Calculated properties

We ran CHGNet 0.3.0 (machine-learned potential) on a (001)-oriented surface of FeCr$_2$S$_4$ (C2/m) (10.2 Å thick) and found that its surface energy γ is 1.3 J/m^2.
When a (010)-oriented surface of ZnSnAsP (Cc) is calculated with r2SCAN+rVV10, the surface energy γ is 0.9 J/m^2.
We ran r2SCAN+U on a (20$\bar{1}$)-oriented surface of BaBi$_2$O$_4$ (C2/c) and found that its surface energy γ is 0.3 J/m^2.
We ran DFT (r2SCAN) on the (110) surface of Nb3Al2N (P4132) (ending in 2 Nb over 2 Al) and found that its surface energy γ is 2.3 J/m^2.